Compound  Space group  Functional  Result
Ga4Cu4Ca3  I-43m  r2SCAN meta-GGA  E above hull 30 meV per atom; crystal binding energy relative to isolated atoms 3.37 eV/atom; electronic density of states at the Fermi level N(E_F) 0.48 per eV per atom; unrenormalized Sommerfeld coefficient γ_0 12.4 mJ/(mol K²); volumetric mass density 5.20 g/cc
Ca4Mg3Zn2  C2/m  r2SCAN meta-GGA  E above hull 58 meV per atom; crystal binding energy relative to isolated atoms 1.94 eV/atom; electronic density of states at the Fermi level N(E_F) 0.66 per eV per atom; unrenormalized Sommerfeld coefficient γ_0 14.04 mJ/(mol K²); volumetric mass density 2.35 g/cc
RuSc4Te  P21/m  r2SCAN meta-GGA  E above hull 100 meV per atom; crystal binding energy relative to isolated atoms 4.73 eV/atom; electronic density of states at the Fermi level N(E_F) 0.75 per eV per atom; unrenormalized Sommerfeld coefficient γ_0 10.56 mJ/(mol K²); volumetric mass density 5.12 g/cc; formation enthalpy with spin-orbit coupling -0.617 eV/atom
MnCo2Zn2  R-3m  r2SCAN meta-GGA  E above hull 52 meV per atom; crystal binding energy relative to isolated atoms 3.19 eV/atom; electronic density of states at the Fermi level N(E_F) 0.48 per eV per atom; unrenormalized Sommerfeld coefficient γ_0 5.65 mJ/(mol K²); volumetric mass density 8.24 g/cc